Computed values

When LiSn(NH2)3 (P21/c) is calculated with r2SCAN+rVV10, the unit-cell volume is 462.9 Å³, the number of atoms in the cell is 44 and the volume per atom is 10.52 Å³.
When Ni2AgSn (Ama2) is calculated with HSE, the unit-cell volume is 233.3 Å³ and the number of atoms in the cell is 16.
We ran r²SCAN on Pd3Ga2 (I4/mmm) and found that its unit-cell volume (Z = 2) is 145.5 Å³ and its volume per atom is 14.55 Å³.
When Cu3SbTe4 (I-42m) is calculated with r²SCAN, the unit-cell volume is 446.2 Å³ and the number of atoms in the cell is 16.
When cubic perovskite SrNbO3 is calculated with MACE-MPA-0 (machine-learned potential), the unit-cell volume is 67.86 Å³ and the number of atoms in the cell is 5.
When Al5N2As3 (Imm2) is calculated with PET-MAD-S 1.6 (machine-learned potential), the unit-cell volume (20 atoms) is 336.8 Å³ and the volume per atom is 16.84 Å³.
We ran GGA-PBEsol on Hf2Ni (I4/mcm) and found that its unit-cell volume is 206.3 Å³ and its number of formula units Z is 4.
When Ga2SeTe2 (Imm2) is calculated with PET-MAD-S 1.6 (machine-learned potential), the unit-cell volume is 299.8 Å³ and the number of atoms in the cell is 10.
We ran r²SCAN on CsCuSe3 (P-1) and found that its unit-cell volume is 301.8 Å³ and its number of formula units Z is 2.
When Cs2Li4BrCl5 (I-42m) is calculated with HSE, the unit-cell volume is 634.3 Å³, the number of formula units Z is 2 and the volume per atom is 26.43 Å³.
When MgHg2Zn2Te5 (F222) is calculated with GGA-PBEsol (remark: doubtful: it relaxed to a cell whose proportions differ from the given one's by over 8%), the unit-cell volume is 1264 Å³ and the number of atoms in the cell is 40.
When C13H9N3O5 (P21) is calculated with r2SCAN+rVV10, the unit-cell volume (Z = 2) is 568.8 Å³ and the volume per atom is 9.480 Å³.
We ran HSE06+D3(BJ) on CaThI4Br2 (C2) and found that its unit-cell volume (16 atoms) is 630.9 Å³ and its volume per atom is 39.43 Å³.
We ran vdW-DF on collapsed tetragonal CaFe2As2 (I4/mmm) and found that its unit-cell volume (10 atoms) is 177.4 Å³.
When Mg6Ti2VO5N4 (P2/c) is calculated with r²SCAN, the unit-cell volume is 338.8 Å³ and the number of formula units Z is 2.
We ran GGA-PBEsol on Sn2SiGe3N8 (Cm) and found that its unit-cell volume is 301.3 Å³, its number of formula units Z is 2 and its volume per atom is 10.76 Å³.